Simulation summary

According to r2SCAN+rVV10, Co1 Sc1 Te1 in F-43m, #216 has a volume of the unit cell (12 atoms) of 215.8 Å³. According to PBE+U, O6 Sr2 Te1 V1 in R-3m, #166 has a volume of the unit cell (hexagonal axes) of 844.2 Å³ and a number of formula units Z of 6. According to r2SCAN+D3(BJ), C12H4F4Cl2Se2 in P-1, #2 has a volume of the unit cell of 319.3 Å³ and a number of formula units Z of 1. At the r2SCAN meta-GGA level, MgTiCoNi in F-43m shows a volume of the unit cell of 213.8 Å³ and a number of formula units Z of 4. According to r2SCAN meta-GGA, Cr8 Hf1 Ta3 in P3m1, #156 has a volume of the unit cell of 166.9 Å³, a number of formula units Z of 1 and a volume per atom of 13.91 Å³. At the r2SCAN meta-GGA level, Au8 Cd1 In1 Sb6 in Immm, #71 shows a volume of the unit cell (32 atoms) of 733.8 Å³. According to DFT (PBEsol), Cu1 F8 Sr2 in C2/m, #12 has a volume of the unit cell (22 atoms) of 334.4 Å³ and a volume per atom of 15.20 Å³. According to HSE06 hybrid DFT, two-layer pseudowollastonite (monocalcium silicate) has a volume of the unit cell of 798.6 Å³ and a number of formula units Z of 12. At the r2SCAN meta-GGA level, Ir2 Mg1 Ta1 in Pmmm, #47 shows a volume of the unit cell of 62.08 Å³ and a number of atoms in the cell of 4. According to DFT (PBE), In2 Pt1 in I4/mcm, #140 has a volume of the unit cell of 253.8 Å³, a number of formula units Z of 4 and a volume per atom of 21.15 Å³. At the TPSS level, Ba2HfTaO6 in Fm-3m shows a volume of the unit cell (Z = 4) of 567.3 Å³. At the RPBE level, Ag1 W1 in Cmmm, #65 shows a volume of the unit cell of 68.87 Å³ and a number of formula units Z of 2. According to GFN1-xTB (tight binding), Ge15 Si1 in Pm, #6 has a volume of the unit cell (16 atoms) of 387.4 Å³. At the r2SCAN+rVV10 level, Ga2 Ge1 Te1 in P-4m2, #115 shows a volume of the unit cell (Z = 1) of 104.4 Å³. At the r2SCAN+rVV10 level, Ca1 Li1 Ni2 P2 in P-3m1, #164 shows a volume of the unit cell of 84.84 Å³, a number of formula units Z of 1 and a volume per atom of 14.14 Å³. According to SCAN, hexagonal dilithium peroxide in P63/mmc, #194 has a volume of the unit cell (8 atoms) of 62.88 Å³.